Compound	Symmetry	Method	Result
tetragonal Ta6NbW3(105) slab	#123	DFT (r2SCAN)	work function 4.83 eV
Cs2RbHg3F12	C2	r²SCAN shifted to the HSE06 gap	refractive index at long wavelengths 2.15; electronic permittivity 4.61; refractive index at 589 nm 1.17; birefringence at long wavelengths 0.611; birefringence at 589 nm 1.033; onset of direct absorption at 1 per μm 1.30 eV